Calculated properties

vanadium aluminium carbide MAX phase (P6_3/mmc, no. 194) (under biaxial strain of -0.8% in the (11-20) plane) was studied in DFT-r2SCAN, where its DOS within ~0.2 eV of E_F equals 0.533 states/eV per atom, its total energy per atom referenced to zero strain equals 1.916 meV per atom and its average in-plane stress (σ_xx + σ_yy)/2 (tensile > 0) equals -3.252 GPa.
MnInSn (I4mm) was studied in DFT-HSE06, where its DOS within ~0.2 eV of E_F equals 0.393 states/eV per atom, its DOS spin polarization near E_F equals -11.47 % and its largest local magnetic moment (spin contribution) equals 4.438 μ_B.
Within MS-B86bl, tetragonal Tb2Ni2Sn (P4/mbm, no. 127) is found to have a DOS within ~0.2 eV of E_F of 0.850 states/eV per atom, a DOS spin polarization near E_F of -17.57 % and a largest local magnetic moment (spin contribution) of 5.869 μ_B.
L12 Pt3Ag (Pm-3m, no. 221) ([110] axis strained uniaxially by -1%) was studied in MN12-L (remark: doubtful), where its DOS within ~0.2 eV of E_F equals 0.858 states/eV per atom.
tetragonal Sr5Ag (P4/mmm, no. 123) was studied in DFT-r2SCAN, where its DOS within ~0.2 eV of E_F equals 1.078 states/eV per atom.
monoclinic Hf2Pt2ZnHg (C2/m, no. 12) was studied in DFT-HSE06, where its DOS within ~0.2 eV of E_F equals 0.247 states/eV per atom, its G_H equals 67.51 GPa, its polycrystalline Young's modulus (Hill) equals 178.3 GPa, its ν_H equals 0.321, its polycrystalline longitudinal sound velocity equals 4.050 km/s and its transverse wave speed c_T in a polycrystalline solid equals 2.081 km/s.
Within r²SCAN+SOC, Hf2GaC (R-3m) (+0.75% uniaxial strain along [11-20]) is found to have a DOS within ~0.2 eV of E_F of 0.264 states/eV per atom and an average electron speed at the Fermi level of 6.656 10⁵ m/s.
Within DFT-PBEsol, LaNiGa3 (I4mm) (+1.5% uniaxial strain along [001], other dimensions held) is found to have a DOS within ~0.2 eV of E_F of 0.505 states/eV per atom, a total energy per atom referenced to zero strain of 1.630 meV per atom and a uniaxial normal stress (compression negative) of 2.131 GPa.
Within LDA (VWN), tetragonal MnFeAl2 (P4/mmm, no. 123) (under biaxial strain of -1% in the (100) plane) is found to have a DOS within ~0.2 eV of E_F of 0.860 states/eV per atom, an average electron speed at the Fermi level of 2.635 10⁵ m/s, a DOS spin polarization near E_F of -49.35 % and a largest local magnetic moment (spin contribution) of 2.078 μ_B.
Within DFT-PBEsol, orthorhombic La3SbAs2 (Immm, no. 71) is found to have a DOS within ~0.2 eV of E_F of 0.144 states/eV per atom, a G_H of 37.46 GPa, a polycrystalline Young's modulus (Hill) of 94.38 GPa, a ν_H of 0.260, a polycrystalline longitudinal sound velocity of 4.275 km/s and a transverse wave speed c_T in a polycrystalline solid of 2.436 km/s.
TaNi2Al (P4/mmm) was studied in AM05, where its DOS within ~0.2 eV of E_F equals 0.691 states/eV per atom.
Within HISS, orthorhombic CdPt2In (Pmm2, no. 25) is found to have a DOS within ~0.2 eV of E_F of 0.228 states/eV per atom and an average electron speed at the Fermi level of 13.28 10⁵ m/s.
Within DFT-r2SCAN, tetragonal SrMgPdSi2 (I-4m2, no. 119) is found to have a DOS within ~0.2 eV of E_F of 0.299 states/eV per atom, an orientationally averaged unscreened plasma frequency of 4.401 eV, a free-carrier plasma energy in the ab plane of 4.444 eV, a Drude ħω_p (c-axis component) of 4.314 eV, a ρ_0λ averaged over transport directions of 18.20 10⁻¹⁶ Ω m² and a ρλ figure of merit for basal-plane transport of 18.49 10⁻¹⁶ Ω m².
Within WC, IrAg7 (Fm-3m) (+3% biaxial strain in the (001) plane, other dimensions held) is found to have a DOS within ~0.2 eV of E_F of 0.416 states/eV per atom.
Within DFT-PBEsol, monoclinic Ba2Ag2TiSe4S (Cm, no. 8) (constrained to the Ba2Ag2ZrSe4S lattice) is found to have a DOS within ~0.2 eV of E_F of 0.131 states/eV per atom.
MgAg2Cu (I4/mmm) was studied in DFT-HSE06, where its DOS within ~0.2 eV of E_F equals 0.247 states/eV per atom, its average electron speed at the Fermi level equals 14.69 10⁵ m/s, its G_H equals 27.91 GPa, its polycrystalline Young's modulus (Hill) equals 75.17 GPa, its elastic stiffness constant C11 equals 101.5 GPa and its elastic stiffness constant C12 equals 71.34 GPa.